| Compound | Theory | Bulk modulus K [GPa] |
|---|---|---|
| goslarite (ZnSO4·7H2O) | MS2 | 27 |